r²SCAN+U run on monoclinic Ti₂FeO₅ (space group C2/c, monoclinic) finished: isochoric heat capacity (50 K) = 14.4 J/(mol K), isochoric heat capacity (100 K) = 53.6 J/(mol K), isochoric heat capacity (200 K) = 117.6 J/(mol K), isochoric heat capacity (298 K) = 151.2 J/(mol K), isochoric heat capacity (600 K) = 184.8 J/(mol K), isochoric heat capacity (1000 K) = 193.6 J/(mol K)
r²SCAN run on rhombohedral InMg₃Y₄ (space group R3̄m, rhombohedral) finished: energy above hull = 0.0 meV/atom, cohesive energy = 3.27 eV/atom, states at Fermi level = 0.92 per eV per atom, unenhanced Sommerfeld coefficient = 17.28 mJ/(mol K²), density = 4.14 g/cm³
r²SCAN run on tetragonal SnGaAg₂ (space group P4/mmm, tetragonal) finished: energy above hull = 143 meV/atom, cohesive energy = 2.83 eV/atom, states at Fermi level = 0.30 per eV per atom, unenhanced Sommerfeld coefficient = 2.80 mJ/(mol K²), density = 8.67 g/cm³, formation energy with spin-orbit coupling = 0.137 eV/atom
r²SCAN run on tetragonal AuPd₁₄Nb (space group P4/mmm, tetragonal) finished: energy above hull = 24 meV/atom, cohesive energy = 4.36 eV/atom, states at Fermi level = 0.85 per eV per atom, unenhanced Sommerfeld coefficient = 32.2 mJ/(mol K²), density = 12.16 g/cm³, formation energy with spin-orbit coupling = -0.160 eV/atom
r²SCAN run on Cu-doped Pd₅Al₃ (Cu on 8/20 Pd sites) (remark: it fails the test of stability) finished: volume change on forming from the elements = -5.63 %, heat of formation = -0.6417 eV/atom, energy above competing phases = 0.0586 eV/atom
r²SCAN run on trigonal PtCaSbO₆ (space group P3̄1c, trigonal) finished: energy above hull = 59 meV/atom, cohesive energy = 4.63 eV/atom, states at Fermi level = 0.49 per eV per atom, unenhanced Sommerfeld coefficient = 10.35 mJ/(mol K²), density = 6.36 g/cm³, formation energy with spin-orbit coupling = -1.606 eV/atom
PBEsol+DMFT run on infinite-layer NiLaO₂, pressure: 15 GPa finished: electronic heat capacity coefficient γ = 24.876 mJ/(mol K²)
r²SCAN run on tetragonal ZnFe₅Ti₄ (space group P4/mmm, tetragonal) finished: energy above hull = 98 meV/atom, cohesive energy = 4.49 eV/atom, states at Fermi level = 0.51 per eV per atom, unenhanced Sommerfeld coefficient = 12.1 mJ/(mol K²), density = 6.61 g/cm³